Computed values

Ti3N [P6_322], spin-orbit: if heavy / r²SCAN with the coupling to phonons / Sommerfeld coefficient γ in r2SCAN, with any correction for spin-orbit coupling 3.73 mJ/(mol K²)
SrZn3Sn3 [R-3m] / r2SCAN / energy of formation -0.2 eV/atom
La3As2Se [Immm] / HISS / lowest optical phonon at the zone centre (negative if imaginary) 90.44 cm⁻¹
WSn2PtTe8 [P3m1] / rev-vdW-DF2 / volume 28 Å³/atom